DFT-r2SCAN run on Sm3InN (Pm-3m) finished: shear modulus = 62.1 GPa, E = 150 GPa, Poisson coefficient = 0.21, D_calc = 8.01 g/cm^3, inverse volume compressibility = 86.4 GPa, elastic anisotropy index Aᵁ = 0.03
r2SCAN+U run on VOF (Fdd2) finished: shear modulus = 93 GPa, E = 239 GPa
DFT-r2SCAN run on Pd2AuIn4 (R-3m) finished: shear modulus = 13.9 GPa, E = 39.6 GPa, Poisson coefficient = 0.43, D_calc = 9.55 g/cm^3, inverse volume compressibility = 87.8 GPa, elastic anisotropy index Aᵁ = 9.2
DFT-r2SCAN run on AuVS2 (R-3m) finished: shear modulus = 30.8 GPa, E = 81.5 GPa, Poisson coefficient = 0.32, D_calc = 6.84 g/cm^3, inverse volume compressibility = 57.3 GPa, elastic anisotropy index Aᵁ = 2.9